orthorhombic CaGeSi (#74) was studied in HSE, where its unit cell volume equals 239.0 Å³ and its number of formula units Z equals 4.